DFT results

crystal  space group  functional  result
ZrPd2O6  P-31m  r2SCAN+rVV10  unit-cell volume 100.9 Å³; number of atoms in the cell 9
TaNbN2  Pmm2  r2SCAN+SOC  conventional cell volume 43.25 Å³; number of atoms in the cell 4; volume per atom 10.81 Å³
TbTl9  P2/m  r2SCAN  unit cell volume (10 atoms) 294.6 Å³
Zr3CuZn2  P4/mmm  r2SCAN  unit cell volume 107.9 Å³; number of formula units Z 1; volume per atom 17.99 Å³
Al3C2N  P6_3/mmc  r2SCAN  cell volume 522.2 Å³; number of atoms in the cell 48
Ti4PbN2  Cmcm  r2SCAN  unit-cell volume (Z = 4) 381.3 Å³
MnMg3Se4  P-42m  r2SCAN  conventional cell volume (Z = 1) 208.4 Å³; volume per atom 26.06 Å³
TaNbS  P4mm  vdW-DF-cx  unit cell volume (6 atoms) 100.1 Å³; volume per atom 16.69 Å³